Computed values

Al7P5As2 in I-4m2 was studied in DFT (PBEsol), where its unit cell volume (Z = 2) equals 591.9 Å³.

Within r2SCAN meta-GGA, ZrTi3Be2B2 in Pmm2 is found to have a unit-cell volume of 99.92 Å³ and a number of formula units Z of 1.

Cs4Ge3S3 in Fmm2 was studied in DFT (PBEsol), where its cell volume V equals 1415 Å³, its number of formula units Z equals 4 and its volume per atom equals 35.38 Å³.

Within r2SCAN meta-GGA, PdAl2 in Fm-3m is found to have a unit cell volume (Z = 4) of 205.6 Å³.

Nb6Pt7 in R-3m was studied in HISS, where its cell volume V (hexagonal axes) equals 636.6 Å³ and its number of atoms in the cell equals 39.

Within MACE-MPA-0 (machine-learned potential), TaNb2C3 in Cmmm is found to have a volume of the unit cell of 272.4 Å³, a number of atoms in the cell of 24 and a volume per atom of 11.35 Å³.

Nb3Mo in Cmcm was studied in MACE-MPA-0 (machine-learned potential), where its unit cell volume equals 279.8 Å³ and its number of formula units Z equals 4.

Ta2V2CN3 in Pmm2 was studied in MACE-MPA-0 (machine-learned potential), where its cell volume V equals 80.69 Å³ and its number of atoms in the cell equals 8.

CsCuZnS2 in I-4m2 was studied in r²SCAN+rVV10, where its unit cell volume equals 218.9 Å³ and its number of formula units Z equals 2.

Within DFT (PBEsol), RhPt2Cu in Pmmm is found to have a unit cell volume (Z = 1) of 55.30 Å³.

Within DFT-LDA, tetragonal lead titanate in P4mm (remark: doubtful: it relaxed to a cell whose proportions differ from the given one's by over 8%) is found to have a cell volume of 59.75 Å³, a number of formula units Z of 1 and a volume per atom of 11.95 Å³.

Within DFT (PBEsol), BaCu2As2 in I4/mmm is found to have a unit cell volume of 197.5 Å³ and a number of atoms in the cell of 10.

GaB3N3P in Amm2 was studied in r2SCAN meta-GGA, where its unit-cell volume (Z = 2) equals 205.8 Å³.

In4Sb3Bi in Pmm2 was studied in DFT (PBEsol), where its cell volume (8 atoms) equals 283.6 Å³ and its volume per atom equals 35.45 Å³.

MgSc4AgZn2 in C2/m was studied in r2SCAN meta-GGA, where its volume of the conventional unit cell (16 atoms) equals 318.9 Å³.

Within revTPSS, Tm5PdGe2 in Cmcm is found to have a volume of the unit cell of 738.2 Å³, a number of formula units Z of 4 and a volume per atom of 23.07 Å³.

Pt3SeS5 in R3 was studied in optB88-vdW, where its volume of the conventional unit cell (hexagonal axes, Z = 3) equals 533.3 Å³.

Within SevenNet-l3i5 (machine-learned potential), CoNiGe2Si2 in R-3m is found to have a cell volume V (hexagonal axes, Z = 3) of 250.0 Å³.

Within DFT (PBE), In2Ga3BSb6 in Pmm2 is found to have a conventional cell volume of 362.3 Å³ and a number of atoms in the cell of 12.

SrScPuO6 in P-31c was studied in r2SCAN meta-GGA, where its cell volume V (18 atoms) equals 273.8 Å³.

Within DFT (PBEsol), Hf2TiSi3O12 in P2 is found to have a cell volume (Z = 1) of 281.3 Å³.

Within PET-MAD-S 1.6 (machine-learned potential), PtCdInZn in P4mm is found to have a unit cell volume (4 atoms) of 71.64 Å³ and a volume per atom of 17.91 Å³.

Within r2SCAN meta-GGA, TaNbH6As4O18 in P1 is found to have a cell volume V of 347.4 Å³ and a number of formula units Z of 1.

Within r2SCAN meta-GGA, Ca2NbN3 in P-1 is found to have a cell volume V of 158.8 Å³, a number of atoms in the cell of 12 and a volume per atom of 13.23 Å³.